DFT results

Ca2Ni4AlGe3 (space group P-4m2); DFT-r2SCAN; formation energy: -0.5 eV atom⁻¹
CaLaCuSe2S (space group Cmcm, no. 63); DFT-r2SCAN; formation energy: -1.8 eV atom⁻¹
ZnInGaTe4 (space group I-4); PET-OMAD-S (machine-learned potential); formation energy: -0.3 eV atom⁻¹
KTlZn2Cl8 (space group C2/m, no. 12); r²SCAN+rVV10; formation energy: -1.4 eV atom⁻¹